Simulation summary

r2SCAN predicts that Cu1 O10 U3 (P-1) has a √⟨u²⟩ per Cartesian component for Cu at 298 K of 0.087 Å, a √⟨u²⟩ per Cartesian component for U at 298 K of 0.067 Å and a √⟨u²⟩ per Cartesian component for O at 298 K of 0.105 Å.
r2SCAN gives Cu1 Nb2 O6 (Pbcn) a √⟨u²⟩ per Cartesian component for Cu at 298 K of 0.076 Å, a √⟨u²⟩ per Cartesian component for Nb at 298 K of 0.062 Å and a √⟨u²⟩ per Cartesian component for O at 298 K of 0.080 Å.
r2SCAN+rVV10 predicts that ordered TlTe0.5S1.5 (Pnma) has a √⟨u²⟩ per Cartesian component for Tl at 298 K of 0.163 Å, a √⟨u²⟩ per Cartesian component for Te at 298 K of 0.125 Å and a √⟨u²⟩ per Cartesian component for S at 298 K of 0.146 Å.
r2SCAN predicts that Cu1 O6 Ru1 Te1 (C2/c) has a √⟨u²⟩ per Cartesian component for Cu at 298 K of 0.100 Å, a √⟨u²⟩ per Cartesian component for Ru at 298 K of 0.070 Å, a √⟨u²⟩ per Cartesian component for Te at 298 K of 0.070 Å and a √⟨u²⟩ per Cartesian component for O at 298 K of 0.084 Å.
r2SCAN predicts that xenotime-type HoAsO4 has a √⟨u²⟩ per Cartesian component for Ho at 298 K of 0.063 Å, a √⟨u²⟩ per Cartesian component for As at 298 K of 0.061 Å and a √⟨u²⟩ per Cartesian component for O at 298 K of 0.089 Å.
r2SCAN predicts that La1 N5 Si3 (P212121) has a √⟨u²⟩ per Cartesian component for La at 298 K of 0.069 Å, a √⟨u²⟩ per Cartesian component for Si at 298 K of 0.054 Å and a √⟨u²⟩ per Cartesian component for N at 298 K of 0.070 Å.
r2SCAN predicts that O2 Rb1 Tm1 (R-3m) has a √⟨u²⟩ per Cartesian component for Rb at 298 K of 0.101 Å, a √⟨u²⟩ per Cartesian component for Tm at 298 K of 0.064 Å and a √⟨u²⟩ per Cartesian component for O at 298 K of 0.078 Å.
r2SCAN gives S4 Sc2 Sr1 (Pnma) a √⟨u²⟩ per Cartesian component for Sr at 298 K of 0.092 Å, a √⟨u²⟩ per Cartesian component for Sc at 298 K of 0.084 Å and a √⟨u²⟩ per Cartesian component for S at 298 K of 0.085 Å.